DFT results

monoclinic C$_5$H$_8$BF$_3$N$_2$ (space group P2$_1$/m, no. 11)
functional: r2SCAN+rVV10
C–H nearest-neighbor distance: 1.08 Å
C–N nearest-neighbor distance: 1.35 Å
B–F nearest-neighbor distance: 1.40 Å

monoclinic C$_9$H$_{13}$N$_3$OSSn (space group P2$_1$, no. 4)
functional: r2SCAN+rVV10
H–C nearest-neighbor distance: 1.08 Å
N–C nearest-neighbor distance: 1.16 Å
N–O nearest-neighbor distance: 1.32 Å
C–S nearest-neighbor distance: 1.71 Å
Sn–C nearest-neighbor distance: 2.13 Å

Na3GdI3Br3 (space group R3)
functional: r2SCAN+rVV10
Gd–Br nearest-neighbor distance: 2.84 Å
Na–Br nearest-neighbor distance: 2.98 Å
Gd–I nearest-neighbor distance: 3.06 Å

tetragonal CaF$_6$HgNa (space group P4$_2$nm, no. 102)
functional: DFT-r2SCAN
Hg–F nearest-neighbor distance: 2.08 Å
Ca–F nearest-neighbor distance: 2.20 Å
Na–F nearest-neighbor distance: 2.21 Å

orthorhombic As$_4$K$_7$Ta (space group Pmn2$_1$, no. 31)
functional: r2SCAN+rVV10
Ta–As nearest-neighbor distance: 2.48 Å
K–As nearest-neighbor distance: 3.14 Å
shortest K–K bond length: 3.22 Å

cubic Sb$_3$TeY$_4$ (space group Pm-3m, no. 221)
functional: r2SCAN+rVV10
Y–Sb nearest-neighbor distance: 3.08 Å
Y–Te nearest-neighbor distance: 3.08 Å

orthorhombic CuY$_2$Zn$_2$ (space group Immm, no. 71)
functional: DFT-r2SCAN
Cu–Zn nearest-neighbor distance: 2.51 Å
Y–Zn nearest-neighbor distance: 3.07 Å

Mg3PtCu2 (space group P-3m1)
functional: DFT-r2SCAN
Mg–Pt nearest-neighbor distance: 2.70 Å
Mg–Cu nearest-neighbor distance: 2.71 Å

tetragonal Ga$_4$Ir$_3$Sr$_2$Zn (space group P-4m2, no. 115)
functional: DFT-r2SCAN
Ir–Ga nearest-neighbor distance: 2.53 Å
Zn–Ga nearest-neighbor distance: 2.54 Å
Sr–Ir nearest-neighbor distance: 3.27 Å

monoclinic C$_4$HfNb$_2$Ti (space group P2/m, no. 10)
functional: DFT-r2SCAN
Nb–C nearest-neighbor distance: 2.22 Å
Ti–C nearest-neighbor distance: 2.23 Å
Hf–C nearest-neighbor distance: 2.26 Å

triclinic Ag$_2$SeTe$_2$ (space group P-1, no. 2)
functional: r2SCAN+rVV10
Te–Se nearest-neighbor distance: 2.62 Å
Ag–Se nearest-neighbor distance: 2.68 Å
Ag–Te nearest-neighbor distance: 2.70 Å

triclinic O$_9$V$_5$ (space group P1, no. 1)
functional: r2SCAN+U
V–O nearest-neighbor distance: 1.71 Å

tetragonal IrK$_2$NaO$_4$ (space group I-4, no. 82)
functional: DFT-r2SCAN
Ir–O nearest-neighbor distance: 1.85 Å
Na–O nearest-neighbor distance: 2.42 Å
K–O nearest-neighbor distance: 2.61 Å

monoclinic As$_3$Be$_2$Ge$_2$P (space group C2, no. 5)
functional: DFT-r2SCAN
Be–P nearest-neighbor distance: 2.18 Å
Be–As nearest-neighbor distance: 2.25 Å
Ge–P nearest-neighbor distance: 2.35 Å

Ba5La (space group Cm)
functional: DFT-r2SCAN
Ba–La nearest-neighbor distance: 4.15 Å
shortest Ba–Ba bond length: 4.25 Å

orthorhombic AlInSc$_3$ (space group Cmcm, no. 63)
functional: DFT-r2SCAN
Sc–Al nearest-neighbor distance: 3.06 Å
Sc–In nearest-neighbor distance: 3.06 Å